Formula  Symmetry  Method  Theoretical E$_{gap}$ [eV]
orthorhombic GaSeI  Pca2$_{1}$  HSE06 hybrid DFT  2.9